{"formula": "Mn2F7", "sg": "C2/m, no. 12", "xc": "r²SCAN+U", "mh* (∥ b) [m_e]": 1.5, "mh at 9° to the (001) plane normal [m_e]": 1.9}